DFT results

DFT-PBEsol run on HfAlGa2 in P4/mmm finished: conventional cell volume = 66.90 Å³, number of atoms in the cell = 4, volume per atom = 16.73 Å³
DFT-r2SCAN run on AlF in P-3 finished: cell volume (Z = 12) = 302.2 Å³, volume per atom = 12.59 Å³
DFT-r2SCAN run on SnGe2 in C2221 finished: conventional cell volume (24 atoms) = 580.8 Å³
DFT-r2SCAN run on Fe5Co4Ge in C2/m finished: conventional cell volume (20 atoms) = 230.8 Å³